Calculated properties

Calculations on Cs4WTeO6 (space group #143) (+6.75% shear strain between [1-100] and [11-20]) with DFT-LDA yield a theoretical band gap of 2.1 eV.